[r2SCAN with the coupling to phonons] hexagonal NdZnSi [P-6m2]: electronic heat capacity coefficient γ_el (r2SCAN functional) = 4.87 mJ/(mol K²)
[r2SCAN with the coupling to phonons] In11S16 [R-3m]: electronic heat capacity coefficient γ_el (r2SCAN functional) = 12.07 mJ/(mol K²)
[r2SCAN with the coupling to phonons] half-Heusler MgPdSb [F-43m]: electronic heat capacity coefficient γ_el (r2SCAN functional) = 3.83 mJ/(mol K²)
[r2SCAN with the coupling to phonons] cubic HfZr3N4 [Pm-3m]: electronic heat capacity coefficient γ_el (r2SCAN functional) = 11.10 mJ/(mol K²)
[r2SCAN with the coupling to phonons] orthorhombic CaCuAs2 [Pnma]: electronic heat capacity coefficient γ_el (r2SCAN functional) = 7.41 mJ/(mol K²)
[r2SCAN with the coupling to phonons] orthorhombic TiNb3C4 [Cmmm]: electronic heat capacity coefficient γ_el (r2SCAN functional) = 11.27 mJ/(mol K²)